First-principles data

## ordered CdSe0.5Te0.5 [I-42d], bismuth atom occupying a tellurium lattice site (Bi_Te), site fraction 1/8
DD-RSH-CAM results
remark: doubtful
calculated largest gap near E_F: 0.495 eV
net spin magnetisation per cell: 1 μ_B

## Cs3VO3S [P21/m]
DFT-HSE06 results
calculated direct band gap: 4.35 eV
calculated fundamental gap including spin–orbit effects: 4.33 eV

## CuPS3 [P42/mnm], p-type transport
r²SCAN + spin-orbit coupling results
remark: The undoped crystal's own electrons and holes change the coefficient by 10 μV/K or more up to 10¹⁸ per cm³ at 900 K, and the second set's often at heavier doping and lower temperature too. Those values hang on the gap, and on giving electrons and holes the same relaxation time. r2SCAN usually makes a gap too narrow
Seebeck coefficient α for a doping density of 1e+18/cm³ at room temperature: 662 μV K⁻¹
Seebeck coefficient α for a doping density of 1e+19/cm³ at room temperature: 464 μV K⁻¹
Seebeck coefficient α for a doping density of 1e+20/cm³ at room temperature: 270 μV K⁻¹
Seebeck coefficient α for a doping density of 1e+21/cm³ at room temperature: 111 μV K⁻¹

## FrK3Cl4 [Cmmm]
DFT-HSE06 results
lowest q = 0 optical phonon frequency ν_opt (minus sign if imaginary): 41.98 1/cm